Simulation summary

Task: estimate the MACE-MPA-0 (machine-learned potential) result for intermetallic ScHfLuTi$_{5}$ (Amm2, No. 38).
Answer: formation energy 0.09 eV per atom

Q: What does r²SCAN+SOC give for Zr3N2 (Immm)?
A: The computed band gap is 0.00 eV.

Task: estimate the DFT-r2SCAN result for intermetallic ScPdZnIn (F-43m, No. 216).
Answer: permittivity at 633 nm (ε1) -6.3 and permittivity at 633 nm (ε2) 13

Q: What does DFT-r2SCAN give for Ta2V3Ge (P63/mmc)?
A: The field gradient Vzz (Ta) is -13.0 ×10²¹ V/m², the field gradient's asymmetry (Ta) is 0.00, the quadrupole coupling size (Ta) is 999 MHz, the highest NQR line (Ta) is 214 MHz, the field gradient Vzz (V) is 2.12 ×10²¹ V/m² and the field gradient's asymmetry (V) is 0.27.

Task: estimate the r²SCAN+rVV10 result for Be$_{2}$Br$_{3}$Cl (Cm, No. 8).
Answer: electron mass (along b) 0.50 m_e, electron mass (at 5° from c) 0.56 m_e and electron mass (at 5° from the normal to the bc plane) 0.68 m_e

Task: estimate the DFT-r2SCAN result for intermetallic Zr$_{8}$Pd$_{3}$Au (P4/mmm, No. 123).
Answer: elastic constant (C11) 208 GPa, elastic constant (C12) 80.9 GPa, elastic constant (C13) 110 GPa, elastic constant (C33) 151 GPa, elastic constant (C44) 65.5 GPa and elastic constant (C66) 43.3 GPa

Task: estimate the DFT-r2SCAN result for TiAg3 (P4/nmm).
Answer: states at the Fermi level per eV per atom of its element (Ti 3d) 0.51 and states at the Fermi level per eV per atom of its element (Ag 4d) 0.034

Task: estimate the EAM (force field) result for intermetallic Fe$_{2}$Pd$_{3}$Au (Cmmm, No. 65).
Answer: volume 14.1 Å³ per atom

Task: estimate the SevenNet-0 (machine-learned potential) result for B$_{7}$NP$_{6}$ (I-4m2, No. 119) (biaxial ε$_{∥}$ = +1.5%, (001) plane).
Answer: energy relative to the unstrained cell 3.026 meV/atom and mean in-plane stress, positive in tension 2.985 GPa

Q: What does DFT-r2SCAN give for MgZn2-type Os$_{2}$Yb?
A: The elastic constant (C11) is 297 GPa, the elastic constant (C12) is 195 GPa, the elastic constant (C13) is 181 GPa, the elastic constant (C33) is 255 GPa and the elastic constant (C44) is 58.2 GPa.

Task: estimate the HSE06+D3 result for HRhS$_{2}$ (Pmn2$_{1}$, No. 31) (biaxial ε$_{∥}$ = -2%, (010) plane).
Answer: lowest optical phonon at the zone centre (negative if imaginary) 98.67 cm⁻¹

Task: estimate the r²SCAN+rVV10 result for dipotassium tritelluride (Pnma, No. 62) (evaluated at temperature T = 300 K).
Answer: median free path (heat carriers) 12 nm, median speed (heat carriers) 1.5 km/s and median lifetime (heat carriers) 7.1 ps